DFT results

With DFT-r2SCAN, we obtain for AuPd₈Si₂ (P1, No. 1) a cell volume (11 atoms) of 166.1 Å³.
Calculations on CuO₅PuSr (C2/c, No. 15) with r2SCAN+U yield a unit-cell volume (32 atoms) of 479.4 Å³.
Calculations on HZO (Pc, No. 7) with DFT-HSE06 yield a cell volume V (12 atoms) of 134.5 Å³.
Calculations on Ruddlesden-Popper Ba₃S₇Zr₂ (I4/mmm, No. 139) with r2SCAN+rVV10 yield a unit cell volume (24 atoms) of 638.6 Å³.